compound & space group & theory & electric field gradient V$_{zz}$ at Hf [×10²¹ V/m²] & Hf quadrupolar asymmetry parameter η$_{Q}$ & modulus of the hafnium nuclear quadrupole coupling e²Qq/h [MHz] & highest Hf NQR frequency [MHz] & electric field gradient V$_{zz}$ at Pd [×10²¹ V/m²] & Pd quadrupolar asymmetry parameter η$_{Q}$ \\
\hline
HfPd$_{2}$Zn$_{3}$ & P6/mmm & r2SCAN meta-GGA & 32.0 & 0.00 & 2606 & 558 & 1.06 & 0.00 \\